Sc2C (P-31m) by DFT-r2SCAN → electron population outside the atomic regions per formula unit 0.22
Ca2Mg2Zn15 (R-3m) by DFT-r2SCAN → electron population outside the atomic regions per formula unit 0.06
Nd5Fe2B6 (R-3m) by DFT-r2SCAN → electron population outside the atomic regions per formula unit 0.18